When corundum-type Mg4Nb2O9 is calculated with r2SCAN, the constant-volume heat capacity at 50 K is 21 J/(mol K), the constant-volume heat capacity at 100 K is 86 J/(mol K), the constant-volume heat capacity at 200 K is 210 J/(mol K), the constant-volume heat capacity at 298 K is 276 J/(mol K), the constant-volume heat capacity at 600 K is 344 J/(mol K) and the constant-volume heat capacity at 1000 K is 363 J/(mol K).
We ran PBEsol+DMFT on Co3Al (Pm-3m) and found that its coefficient of the T-linear term in the electronic heat capacity is 53.00 mJ/(mol K²).
When CaRh2Bi2 (P2_1/m) is calculated with r2SCAN, the E above hull is 103 meV/atom, the atomisation energy per atom is 3.91 eV/atom, the density of states at the Fermi energy is 0.60 per eV per atom, the γ_band is 7.05 mJ/(mol K²), the D_calc is 9.39 g/cm^3 and the formation energy with SOC is -0.349 eV/atom.
When Sc2MnAuC (P4/mmm) is calculated with r2SCAN, the E above hull is 0.0 meV/atom, the atomisation energy per atom is 5.15 eV/atom, the density of states at the Fermi energy is 0.33 per eV per atom, the γ_band is 3.85 mJ/(mol K²), the D_calc is 7.35 g/cm^3 and the formation energy with SOC is -0.700 eV/atom.
When UNiGe (Pnma) is calculated with r2SCAN, the E above hull is 0.0 meV/atom, the atomisation energy per atom is 5.19 eV/atom, the density of states at the Fermi energy is 0.67 per eV per atom, the γ_band is 4.74 mJ/(mol K²), the D_calc is 11.41 g/cm^3 and the formation energy with SOC is -0.531 eV/atom.
When Y2PdAu (P4/mmm) is calculated with r2SCAN, the E above hull is 47 meV/atom, the atomisation energy per atom is 4.84 eV/atom, the density of states at the Fermi energy is 0.67 per eV per atom, the γ_band is 6.36 mJ/(mol K²), the D_calc is 8.98 g/cm^3 and the formation energy with SOC is -0.908 eV/atom.
We ran r2SCAN on AuGaGe (P6_3mc) and found that its E above hull is 93 meV/atom, its atomisation energy per atom is 3.43 eV/atom, its density of states at the Fermi energy is 0.25 per eV per atom, its γ_band is 1.74 mJ/(mol K²), its D_calc is 8.97 g/cm^3 and its formation energy with SOC is -0.064 eV/atom.
We ran r2SCAN on TiTa5Mn4 (P4/mmm) and found that its E above hull is 24 meV/atom, its atomisation energy per atom is 5.82 eV/atom, its density of states at the Fermi energy is 0.40 per eV per atom, its γ_band is 9.5 mJ/(mol K²), its D_calc is 13.19 g/cm^3 and its formation energy with SOC is -0.101 eV/atom.
We ran PBEsol+DMFT on Ni8Te (I4/mmm) and found that its coefficient of the T-linear term in the electronic heat capacity is 66.114 mJ/(mol K²).
When Ta3W2Pd (P4/mmm) is calculated with r2SCAN, the E above hull is 80 meV/atom, the atomisation energy per atom is 7.43 eV/atom, the density of states at the Fermi energy is 0.85 per eV per atom, the γ_band is 12.00 mJ/(mol K²), the D_calc is 16.77 g/cm^3 and the formation energy with SOC is -0.115 eV/atom.
We ran PBEsol+DMFT on YTi2Al4 (I4/mmm) and found that its coefficient of the T-linear term in the electronic heat capacity is 20.475 mJ/(mol K²).
When Ba12Cl5F19 (P-62m) is calculated with r2SCAN, the S_vib at 50 K is 144 J/(mol K), the S_vib at 100 K is 436 J/(mol K), the S_vib at 200 K is 911 J/(mol K), the S_vib at 298 K is 1235 J/(mol K), the S_vib at 600 K is 1843 J/(mol K) and the S_vib at 1000 K is 2297 J/(mol K).